First-principles data

| compound | symmetry | theory | heavier-to-lighter carrier mean effective mass ratio |
|---|---|---|---|
| Si₇O₁₃ | P2₁ | r²SCAN | 1.02 |